With r2SCAN, we obtain for K7CaLu2B15O30 (R32) a K 3p electron count per atom (filled states) of 6.0, a centre of gravity of the occupied K 3p states with respect to the top of the valence band of -11.46 eV, a Lu 5d electron count per atom (filled states) of 1.2, a centre of gravity of the occupied Lu 5d states with respect to the top of the valence band of -2.75 eV, a Lu 4f electron count per atom (filled states) of 14 and a centre of gravity of the occupied Lu 4f states with respect to the top of the valence band of -1.09 eV. With r²SCAN+rVV10, we obtain for C12H10N2O3 (P-1) a m_e* (DOS) of 8.1 m₀, a conduction-band effective DOS at 300 K of 5.8e+20 per cm³, a ΔE to next CB of 0.09 eV, a hole effective mass of 8.3 m₀, a hole DOS mass m_dh of 8.2 m₀ and a N_V (300 K) of 5.9e+20 per cm³. Calculations on the a-AlBO3/4H-SiC insulator-semiconductor interface with dielectric-dependent PBE0 (remark: a learned potential made the glass) yield a calculated electronic band gap of the insulating layer of 8.483 eV. Calculations on AgCrMo2O8 (P-3m1) with r²SCAN+U yield a zz component of the Ag electric-field-gradient tensor in its principal axis system of -6.59 ×10²¹ V/m², a (V_xx − V_yy)/V_zz at the Ag site of 0.00, a zz component of the Cr electric-field-gradient tensor in its principal axis system of -0.23 ×10²¹ V/m², a (V_xx − V_yy)/V_zz at the Cr site of 0.24, a magnitude of e²qQ/h at the Cr site of 0.841 MHz and a highest Cr NQR frequency of 0.424 MHz. Calculations on Ac3CuMn2O9 (P-3m1) with r²SCAN+U yield an Ac 5f electron count per atom (filled states) of 0.4, a centre of gravity of the occupied Ac 5f states with respect to the Fermi energy of -3.76 eV, an O 2p electron count per atom (filled states) of 4.9 and a centre of gravity of the occupied O 2p states with respect to the Fermi energy of -3.73 eV. With r2SCAN, we obtain for Zr2NiRuBi2 (I-42d) a mean Zr on-site force constant of 157 N/m, a mean Ni on-site force constant of 117 N/m, a mean Ru on-site force constant of 195 N/m and a mean Bi on-site force constant of 170 N/m. With r2SCAN, we obtain for MgCdZn3Se5 (Imm2) a harmonic mean of the directional hole effective masses of 0.385 m₀. Calculations on C4H14MnN8O6 (P-1) with r²SCAN+rVV10 yield a frequency of the highest phonon mode of 3589 1/cm, a maximum longitudinal phonon frequency at the Gamma point of 3589 1/cm, a mean phonon frequency of 1068 1/cm, a Debye temperature from the mean lattice vibrational frequency of 2049 K, a widest phononic band gap of 1214 1/cm and a phonon zero-point energy E_ZP of 198.6 meV per atom. Calculations on NiFeTi2O6 (101) (P-1) (on: cation) with r²SCAN+U (remark: with the H2O split) yield a H2O adsorption energy at a metal or metalloid cation site of -1.41 eV and a ΔΔE_ads(CO − H2O) at a metal/metalloid ion site of 0.74 eV. With r²SCAN+rVV10, we obtain for C16H28N2O4 (P-1) a bulk modulus B of 12 GPa. With r2SCAN, we obtain for VMnRuAl (F-43m) an Al 3p electron count per atom (filled states) of 2.4 and a centre of gravity of the occupied Al 3p states with respect to the Fermi energy of -3.72 eV. With r2SCAN, we obtain for Ba2SiSe4 (P21/m) a mean clamped-ion dielectric constant of 5.041 and an isotropically averaged refractive index n(λ → ∞) of 2.245. With r2SCAN, we obtain for KVF2Cl2 (P4/mmm) an atomic volume of 20.3 Å^3/atom. Calculations on BaGa (P63/mmc) with HSE06 (remark: doubtful: it includes the strain energy of another functional's geometry) yield a heat of formation of -0.32 eV per atom. With r²SCAN and r²SCAN+rVV10, we obtain for ScSb3Te6 (R-3m) an optical permittivity ε_opt of 21.3, a phonon contribution to the static permittivity of 33.7, a refractive index n of 4.61, a linear birefringence of 1.329, a sub-bandgap reflectance of 0.414 and an electronic polarisability of 67.3 Å³ per formula unit. Calculations on Ga2TeSeS (Cc) (T = 600 K) with r²SCAN+rVV10 yield an a-axis phonon thermal conductivity κ_ph of 2.0 W/mK, a lattice contribution to the b-axis thermal conductivity of 1.7 W/mK and a LTC along the c-axis of 2.7 W/mK. With TPSS, we obtain for HfZrSnTe6 (P3m1) a near-Fermi-level density of states (DOS, window half-width ≈ 0.2 eV) of 0.286 states/eV per atom. With r²SCAN + spin-orbit coupling, we obtain for Hf2ZrSe6 (C2/m) (remark: The undoped crystal's own electrons and holes change the coefficient by 10 μV/K or more up to 10¹⁸ per cm³ at 600 K and up to 10¹⁹ at 900 K, and the second set's often at heavier doping and lower temperature too. Those values hang on the gap, and on giving electrons and holes the same relaxation time. r2SCAN usually makes a gap too narrow. HSE06 gives these bands a gap of 0.77 eV) an intrinsic conductivity per unit relaxation time (σ/τ) along the best-conducting principal axis at T = 300 K of 0.00046 ×10¹⁸ per Ω m s, an intrinsic conductivity per unit relaxation time (σ/τ) along the best-conducting principal axis at T = 600 K of 0.12 ×10¹⁸ per Ω m s, an intrinsic conductivity per unit relaxation time (σ/τ) along the best-conducting principal axis at T = 900 K of 0.99 ×10¹⁸ per Ω m s, an intrinsic conductivity per relaxation time σ/τ at 300 K along the second most conductive axis of 0.00040 ×10¹⁸ per Ω m s, an intrinsic conductivity per relaxation time σ/τ at 600 K along the second most conductive axis of 0.11 ×10¹⁸ per Ω m s and an intrinsic conductivity per relaxation time σ/τ at 900 K along the second most conductive axis of 0.89 ×10¹⁸ per Ω m s. Calculations on the Ge 3d core level of Fe3Ge (Fm-3m) (reference: germanium, in space group 227) with r2SCAN yield a core-level binding energy referenced to the Fermi level of 28.96 eV, a core-level ΔE_b of -0.40 eV, an initial-state term of the binding energy shift ΔE_B of -0.05 eV and a final-state screening contribution to the chemical shift of -0.35 eV. Calculations on Ba3Ca4Au4 (Immm) with r2SCAN yield a D(E_F) with spin-orbit interaction of 0.79 per eV per atom. Calculations on KCu2H3Se2O10 (C2/m) with r²SCAN shifted to the HSE06 gap yield a refractive index at 589 nm at 24° to the c axis of 1.71, a n_b(589 nm) of 1.73 and an index of refraction at 589 nm along a principal axis tilted 52° from a of 1.79. With r²SCAN+rVV10, we obtain for Zn2SiTe4 (I-42m) (T = 300 K) a lattice thermal conductivity of 5.4 W/mK, a phonon thermal conductivity of the isotopically pure crystal of 5.5 W/mK, a κ_L at 100 nm grain size of 2.8 W/mK, a lattice contribution to the thermal diffusivity of 4.1 mm²/s, an isochoric volumetric heat capacity of 1.31 MJ/(m³ K) and a heat-capacity-weighted mean anharmonic linewidth relative to frequency (%) of 0.96. With r2SCAN, we obtain for Li2Hg(HF2)F4 (C2/m) an E_above_hull of 4 meV per atom, an E_coh of 3.25 eV per atom, a crystal density of 5.10 g/cm³ and a heat of formation with spin-orbit effects included of -2.133 eV per atom. Calculations on Tl3Pu2TiTe6 (C2/m) with r²SCAN+rVV10 yield a Pu spin moment magnitude (with SOC) of 4.78 Bohr magnetons, a Ti spin moment magnitude (with SOC) of 0.97 Bohr magnetons and a total spin magnetic moment with spin-orbit coupling of 10.72 μB per formula unit. Calculations on Ca2MgAl (Fm-3m) with r2SCAN yield a bulk modulus B of 34 GPa. Calculations on K2MgV2O7 (P42/mnm) with r2SCAN yield an elastic constant C11 of 72.0 GPa, an elastic constant C12 of 39.6 GPa, an elastic constant C13 of 21.8 GPa, an elastic constant C33 of 57.0 GPa, an elastic constant C44 of 13.1 GPa and an elastic constant C66 of 28.0 GPa. Calculations on Sr3SSe2 (P-3m1) (+1% uniaxial strain along [1-100]) with HSE06 (remark: without LO-TO splitting) yield a highest-frequency Γ mode without LO–TO splitting of 232 1/cm. With r²SCAN+DMFT at 600 K with a fixed double counting, paramagnetic, we obtain for Ta3SiC (Cmcm) a calculated paramagnetic-phase band gap from dynamical mean-field theory of 0.0 eV, a DMFT mass renormalization of 1.05, a Sommerfeld coefficient γ per formula unit from DMFT of 5.1 mJ/(mol K²), a maximum instantaneous local moment along a single axis (DMFT) of 1.66 Bohr magnetons and a maximum persistent local magnetic moment along one axis in the paramagnetic state (DMFT) of 0.00 Bohr magnetons. Calculations on CaCuSb (P63/mmc) with r²SCAN + spin-orbit coupling (remark: The undoped crystal's own electrons and holes change the coefficient by 10 μV/K or more up to 10¹⁹ per cm³ at 300 K, up to 10²⁰ at 600 K and up to 10²⁰ at 900 K, and the second set's often at heavier doping and lower temperature too. Those values, of which some even have their sign reversed, hang on the overlap, and on giving electrons and holes the same relaxation time. r2SCAN can close a real gap. HSE06 gives these bands a gap of 0.11 eV) yield an intrinsic Seebeck coefficient along the a axis at 300 K of -33 μV/K, an intrinsic Seebeck coefficient along the a axis at 600 K of -10 μV/K, an undoped c-axis Seebeck coefficient at 300 K of -117 μV/K, an undoped c-axis Seebeck coefficient at 600 K of -123 μV/K and an undoped c-axis Seebeck coefficient at 900 K of -132 μV/K. Calculations on Tl2PbMo2O8 (R-3m) with r²SCAN shifted to the HSE06 gap yield a direct-transition absorption onset at α = 1 × 10⁴ cm⁻¹ of 4.36 eV, a calculated onset–gap separation (E_onset − E_gap) of 0.03 eV, a direct-transition absorption onset at α = 10 × 10⁴ cm⁻¹ of 4.42 eV, a direct contribution to the absorption coefficient at 589 nm of 0.00 per μm and a limiting efficiency of a 0.5-micrometre-thick solar cell based on the direct absorption spectrum of 0.0 %. With r²SCAN+U, we obtain for BiFeSc2O6 (R3) a zz component of the Bi electric-field-gradient tensor in its principal axis system of 16.9 ×10²¹ V/m², a (V_xx − V_yy)/V_zz at the Bi site of 0.01, a magnitude of e²qQ/h at the Bi site of 172 MHz, a highest Bi NQR frequency of 28.7 MHz, a zz component of the Fe electric-field-gradient tensor in its principal axis system of 1.07 ×10²¹ V/m² and a (V_xx − V_yy)/V_zz at the Fe site of 0.02. Calculations on Pd3Pt (Cmmm) with r²SCAN + spin-orbit coupling yield a total spin magnetisation (μ₀M_spin) of 0.35 T.